When MnCoB in Ima2 is calculated with DFT-r2SCAN, the unit cell volume (12 atoms) is 110.9 Å³ and the volume per atom is 9.244 Å³.

When FeOF in Pca21 is calculated with r2SCAN+rVV10, the unit cell volume is 127.7 Å³, the number of formula units Z is 4 and the volume per atom is 10.64 Å³.

When Er in P6$_3$/mmc is calculated with r2SCAN+rVV10, the unit cell volume (2 atoms) is 61.02 Å³ and the volume per atom is 30.51 Å³.

We ran DFT-r2SCAN on Zr$_2$TaCu$_6$ in P6/mmm and found that its unit cell volume (Z = 1) is 129.5 Å³.

When CuHgInTe$_3$ in Cm is calculated with DFT-r2SCAN, the unit cell volume is 383.5 Å³, the number of formula units Z is 2 and the volume per atom is 31.96 Å³.

We ran HSE06+D3 on In$_4$Ga$_2$Te$_3$Se$_3$ in P3m1 and found that its unit cell volume (Z = 1) is 376.8 Å³ and its volume per atom is 31.40 Å³.

When SrNiCl$_6$ in R$\bar{3}$m is calculated with PET-MAD-S 1.6 (machine-learned potential), the unit cell volume (hexagonal axes) is 580.8 Å³, the number of formula units Z is 3 and the volume per atom is 24.20 Å³.

When CsNaHfCl$_6$ in F$\bar{4}$3m is calculated with r2SCAN+rVV10, the unit cell volume (Z = 4) is 1118 Å³ and the volume per atom is 31.06 Å³.